First-principles data

With r²SCAN, we obtain for LaPdCuP$_{2}$ (lanthanum palladium copper phosphide) [I$\bar{4}$m2] a plasma energy of 3.20 eV, an rms Fermi velocity ⟨v_F²⟩^(1/2) of 4.46 ×10⁵ m/s, an electrical resistivity times electron MFP of 25.5 ×10⁻¹⁶ Ω m², a smallest principal plasma frequency of 3.14 eV, a Drude plasma energy (maximum over directions) of 3.23 eV and a resistivity scaling figure of merit ρλ for the best axis of 22.7 ×10⁻¹⁶ Ω m². Calculations on Ca2SnGe2 [P4/mbm] with r²SCAN yield a plasma energy of 4.06 eV, an rms Fermi velocity ⟨v_F²⟩^(1/2) of 6.29 ×10⁵ m/s, an electrical resistivity times electron MFP of 20.2 ×10⁻¹⁶ Ω m², a smallest principal plasma frequency of 3.31 eV, a Drude plasma energy (maximum over directions) of 4.38 eV and a resistivity scaling figure of merit ρλ for the best axis of 18.2 ×10⁻¹⁶ Ω m². Calculations on intermetallic BaZn$_{2}$Sn$_{2}$ [I4/mmm] with r²SCAN yield a plasma energy of 4.95 eV, an rms Fermi velocity ⟨v_F²⟩^(1/2) of 8.59 ×10⁵ m/s, an electrical resistivity times electron MFP of 19.6 ×10⁻¹⁶ Ω m², a smallest principal plasma frequency of 2.37 eV, a Drude plasma energy (maximum over directions) of 5.82 eV and a resistivity scaling figure of merit ρλ for the best axis of 14.9 ×10⁻¹⁶ Ω m². With r²SCAN, we obtain for Ba$_{3}$Al$_{2}$SnGe (barium aluminum tin germanide) [Imm2] a plasma energy of 2.00 eV, an rms Fermi velocity ⟨v_F²⟩^(1/2) of 3.77 ×10⁵ m/s, an electrical resistivity times electron MFP of 48.6 ×10⁻¹⁶ Ω m², a smallest principal plasma frequency of 0.62 eV, a Drude plasma energy (maximum over directions) of 2.74 eV and a resistivity scaling figure of merit ρλ for the best axis of 26.9 ×10⁻¹⁶ Ω m². With r²SCAN, we obtain for Ni$_{3}$Cu$_{4}$Ge$_{2}$ (nickel copper germanide) [P$\bar{6}$2m] a plasma energy of 4.07 eV, an rms Fermi velocity ⟨v_F²⟩^(1/2) of 4.62 ×10⁵ m/s, an electrical resistivity times electron MFP of 16.0 ×10⁻¹⁶ Ω m², a smallest principal plasma frequency of 3.97 eV, a Drude plasma energy (maximum over directions) of 4.27 eV and a resistivity scaling figure of merit ρλ for the best axis of 13.2 ×10⁻¹⁶ Ω m². With r²SCAN, we obtain for ZrZn2Ga [P4/mmm] a plasma energy of 5.04 eV, an rms Fermi velocity ⟨v_F²⟩^(1/2) of 7.43 ×10⁵ m/s, an electrical resistivity times electron MFP of 15.4 ×10⁻¹⁶ Ω m², a smallest principal plasma frequency of 4.62 eV, a Drude plasma energy (maximum over directions) of 5.25 eV and a resistivity scaling figure of merit ρλ for the best axis of 14.2 ×10⁻¹⁶ Ω m². With r²SCAN, we obtain for intermetallic Sc$_{4}$FeIr$_{3}$ [I4/mmm] a plasma energy of 3.39 eV, an rms Fermi velocity ⟨v_F²⟩^(1/2) of 5.50 ×10⁵ m/s, an electrical resistivity times electron MFP of 26.1 ×10⁻¹⁶ Ω m², a smallest principal plasma frequency of 3.12 eV, a Drude plasma energy (maximum over directions) of 3.86 eV and a resistivity scaling figure of merit ρλ for the best axis of 24.3 ×10⁻¹⁶ Ω m². Calculations on MoMn$_{2}$P (molybdenum manganese phosphide) [Cmcm] with r²SCAN yield a plasma energy of 2.33 eV, an rms Fermi velocity ⟨v_F²⟩^(1/2) of 2.08 ×10⁵ m/s, an electrical resistivity times electron MFP of 20.8 ×10⁻¹⁶ Ω m², a smallest principal plasma frequency of 1.39 eV, a Drude plasma energy (maximum over directions) of 3.03 eV and a resistivity scaling figure of merit ρλ for the best axis of 14.1 ×10⁻¹⁶ Ω m². Calculations on intermetallic La$_{3}$Pd$_{6}$Al$_{2}$ [Im$\bar{3}$m] with r²SCAN yield a plasma energy of 2.16 eV, an rms Fermi velocity ⟨v_F²⟩^(1/2) of 3.13 ×10⁵ m/s, an electrical resistivity times electron MFP of 36.0 ×10⁻¹⁶ Ω m² and a current spin polarization of 43 %. With r²SCAN, we obtain for Ca8Mg2Ni [C2/m] a plasma energy of 2.96 eV, an rms Fermi velocity ⟨v_F²⟩^(1/2) of 3.47 ×10⁵ m/s, an electrical resistivity times electron MFP of 21.3 ×10⁻¹⁶ Ω m², a smallest principal plasma frequency of 2.87 eV, a Drude plasma energy (maximum over directions) of 3.04 eV and a resistivity scaling figure of merit ρλ for the best axis of 19.5 ×10⁻¹⁶ Ω m². With r²SCAN, we obtain for Ti2Ta2NbC5 [R3m] a plasma energy of 5.48 eV, an rms Fermi velocity ⟨v_F²⟩^(1/2) of 6.49 ×10⁵ m/s, an electrical resistivity times electron MFP of 11.3 ×10⁻¹⁶ Ω m², a smallest principal plasma frequency of 5.21 eV, a Drude plasma energy (maximum over directions) of 5.60 eV and a resistivity scaling figure of merit ρλ for the best axis of 10.8 ×10⁻¹⁶ Ω m². With r²SCAN, we obtain for intermetallic Sc$_{2}$Mg$_{2}$Pd [I4/mmm] a plasma energy of 4.30 eV, an rms Fermi velocity ⟨v_F²⟩^(1/2) of 5.70 ×10⁵ m/s, an electrical resistivity times electron MFP of 15.9 ×10⁻¹⁶ Ω m², a smallest principal plasma frequency of 3.01 eV, a Drude plasma energy (maximum over directions) of 4.81 eV and a resistivity scaling figure of merit ρλ for the best axis of 13.3 ×10⁻¹⁶ Ω m².